BaSc4Al5 (P4/mmm) by r2SCAN -> absorptive part of the interband relative permittivity at 3 eV 12, absorptive part of the interband relative permittivity at 5 eV 5.9
orthorhombic TaNb2Mo3 (#65) by PET-OMat-S (machine-learned potential) -> VRH shear modulus G 57.82 GPa, aggregate Young's modulus Y (VRH) 159.1 GPa, Poisson's ratio from the Hill-averaged bulk and shear moduli 0.376, longitudinal acoustic velocity (polycrystalline average) 5.213 km/s, transverse acoustic velocity vT in polycrystalline form 2.324 km/s, elastic Debye temperature θD 304.1 K
monoclinic CuAsSe2 (#8) by r²SCAN+rVV10 -> centre of gravity of the occupied Se 4p states with respect to the Fermi energy -3.50 eV
TiO2(100) [P4_2/mnm]/cubic ZrCoBi(110) heterojunction by r²SCAN+rVV10 with HSE06 band edges -> valence band offset Ev(TiO2) − Ev(ZrCoBi) -2.45 eV, conduction band offset Ec(TiO2) − Ec(ZrCoBi) -0.37 eV
a-(SiO2)0.795(Al2O3)0.205 by r²SCAN+rVV10 (remark: a learned potential made the glass; this method failed its lab check; its conductivities tend to be low) -> kAF (T = 300 K) 0.936 W m⁻¹ K⁻¹, thermal diffusivity D at T = 300 K 0.523 mm²/s
tetragonal MgTi2Pd3 (#123) by r2SCAN -> largest sphere-integrated spin magnetisation 0.62 μB
ScAgAu4 (C2/m) by r2SCAN -> ⟨V_Bader⟩(Sc) 10.2 Å³, ⟨V_Bader⟩(Ag) 16.1 Å³, ⟨V_Bader⟩(Au) 20.5 Å³
Cu(001)/wurtzite-structured ZnO(10−10) by r²SCAN+rVV10 (remark: this method failed a lab check: a work of adhesion's change between two substrates) -> work of interfacial separation per unit area 1.72 J m-2, adhesion work (no more than twice the surface energy of the metal) 1.72 J m-2, contact angle (CA) 99 deg
Na3TaSe4 (I-42m) by r2SCAN -> ω_max(Γ) of the simulation cell 275.7 cm-1
tetragonal FePd(100)/cubic SrO(100) interface, lattice match 2 by r²SCAN+rVV10 -> shortest interatomic distance across the interface 2.28 Å, interface dipole potential 2.34 eV
orthorhombic Ti5Cr (#65) by HSE12s -> frequency of the lowest Γ-point optical mode (negative values denote imaginary frequencies) 105.5 cm-1
AgAuBi2O4 (C2/m) by r²SCAN+D4 -> me* 0.35 mₑ
monoclinic Ca8MgPt2 (#12) by r2SCAN -> absorptive part of the interband relative permittivity at 0.5 eV 72, absorptive part of the interband relative permittivity at 0.75 eV 51, absorptive part of the interband relative permittivity at 1 eV 34, absorptive part of the interband relative permittivity at 1.25 eV 20, absorptive part of the interband relative permittivity at 1.5 eV 14, absorptive part of the interband relative permittivity at 2 eV 7.5
monoclinic RbAmCl6 (#12) by r²SCAN+rVV10 -> splitting between the top valence band and the next same-spin band 0.05 eV
orthorhombic Pd4BiAs3(010) slab (#44), 18.0-Å-thick slab by r2SCAN -> E_surf 1.01 J m-2
tetragonal LaScAs (#129) by r²SCAN+rVV10 -> magnetization M 0.32 μB per atom
hexagonal InGa3Sn3 (#176) by r2SCAN -> Drude plasma frequency 7.05 eV, vF,rms 9.85 ×10⁵ m/s, ρλ 10.3 ×10⁻¹⁶ Ω m², min. plasma freq. 6.24 eV, maximum Drude plasma frequency 8.45 eV, product of resistivity and electron mean free path along the most favourable axis 7.64 ×10⁻¹⁶ Ω m²
pyrochlore lanthanum stannate, evaluated at temperature T = 600 K by r2SCAN -> κph 3.8 W m⁻¹ K⁻¹, lattice thermal conductivity κl in the absence of isotopic disorder 3.8 W m⁻¹ K⁻¹, lattice thermal conductivity at a grain size of 100 nm 2.6 W m⁻¹ K⁻¹, phonon thermal diffusivity Dph 1.4 mm²/s, heat capacity at constant volume (Cv) 2.77 MJ/(m³ K), heat-capacity-weighted anharmonic linewidth (% of frequency) 4.4
SrAgO2 (C2/m) by r2SCAN -> isochoric specific heat capacity (298 K) 0.379 J g⁻¹ K⁻¹
rhombohedral Nb2Ru3Ge2 (#160) by r²SCAN shifted to the HSE06 gap -> calculated onset–gap separation (E_onset − E_gap) 0.74 eV, photon energy hν at the 10 per micron onset of direct absorption 1.89 eV, direct optical absorption coefficient α at λ = 589 nm 34 per μm, maximum theoretical PV efficiency for a 0.5-micrometer-thick absorber (direct absorption only) 11.7 %
orthorhombic Cu2SnSeS2 (#36) by r2SCAN -> shortest Cu–S bond length 2.29 Å, shortest Sn–S bond length 2.42 Å, shortest Cu–Se bond length 2.48 Å
monoclinic Sn5S6(010) slab (#12), 5.6-Å-thick slab by optB86b-vdW -> work function 4.94 eV
ThCrB4 (Pbam) by r2SCAN -> absolute value of the nuclear quadrupole coupling constant of chromium 16.7 MHz, highest-frequency Cr NQR line 8.45 MHz
triclinic C6H8N10O10 (#2) by r²SCAN+rVV10 -> elastic tensor component C45 3.5 GPa, elastic tensor component C46 -5.2 GPa, elastic tensor component C56 -6.8 GPa
cubic La2O3(110)/orthorhombic Sb2Se3(100) interface by r²SCAN+rVV10 -> interface separation energy 0.601 J m-2, shortest interatomic distance across the interface 1.99 Å, interface dipole potential -1.86 eV
In2S3 (Cm) by r²SCAN+rVV10 -> calculated Eg^dir 1.78 eV; vs lab value: In2S3 (β, tetragonal, spinel type, I41/amd): smallest direct gap = 2.03 eV
tetragonal HgCd4Te5(312) slab (#82) by r²SCAN+rVV10 -> E_surf 0.35 J m-2
tetragonal Ga2AsP(100) [zincblende (110)]/cubic PbS(100) heterojunction by r²SCAN+rVV10 with HSE06 band edges -> valence band offset Ev(Ga2AsP) − Ev(PbS) 0.0851 eV, conduction band offset Ec(Ga2AsP) − Ec(PbS) 1.40 eV
tetragonal Ta5W3 (#123), -1.6% uniaxial deformation along [001] by r2SCAN -> density of electronic states g(E) within roughly 0.2 eV on either side of the Fermi level 0.863 states/eV per atom, energy relative to the unstrained structure 2.651 meV/atom, applied uniaxial stress (σ > 0 for tension) -3.100 GPa
monoclinic Ba3PdO (#15) by r²SCAN+rVV10 -> formation enthalpy -1.29 eV atom⁻¹
triclinic Eu2AmMoO6 (#2) by r²SCAN+U -> resistivity–mean free path product along the worst axis 125 ×10⁻¹⁶ Ω m², degree of spin polarization of the current 100 %
monoclinic ScAs3S6 (#11), mobile electrons by HSE06 + spin-orbit coupling -> Seebeck coefficient at 900 K and a carrier concentration of 1e+18 cm⁻³ -610 μV/K, Seebeck coefficient at 900 K and a carrier concentration of 1e+19 cm⁻³ -414 μV/K, Seebeck coefficient at 900 K and a carrier concentration of 1e+20 cm⁻³ -219 μV/K